Simulation summary

AgZr6Te2 (P-62m) | r2SCAN | volume 22.3 A^3/atom
VSb2 (C2/m) | r2SCAN (remark: metallic, and in good metals electrons carry most of the heat) | Pugh's ratio B/G 1.27 | longitudinal sound velocity 4.59 km s⁻¹ | shear wave velocity 2.85 km s⁻¹ | average elastic wave velocity vm 3.14 km s⁻¹ | θD 339 K | minimum lattice thermal conductivity 0.75 W/mK
V0.25Ru0.75O2 (P42/mnm), disordered solid solution | r2SCAN+U | E_form -1.57 eV/atom
CaPt5Sn2 (Immm) | r2SCAN | imaginary part of the dielectric constant due to interband transitions at 3 eV 9.1 | imaginary part of the dielectric constant due to interband transitions at 5 eV 6.5
Ag2AlSbS4 (P1) | r2SCAN (remark: signs depend on the cell's orientation) | SHG coefficient d13 6.92 pm/V | SHG coefficient d23 -6.10 pm/V | SHG coefficient d33 -3.29 pm/V | SHG coefficient d31 -3.28 pm/V
Na3CdIn3Br8 (R-3m) | r2SCAN+rVV10 | electron effective mass 0.61 mₑ
Al3O7P (R3m), holes | HSE06 + SOC | peak relaxation-time-normalized power factor at 300 K 22 ×10¹⁰ W/(m K² s) | peak relaxation-time-normalized power factor at 600 K 39 ×10¹⁰ W/(m K² s) | peak relaxation-time-normalized power factor at 900 K 44 ×10¹⁰ W/(m K² s)
P3221 SiO2(10-10) on Pnma SrCaSi(001) | r2SCAN+rVV10 | shortest interatomic distance across the interface 2.28 Å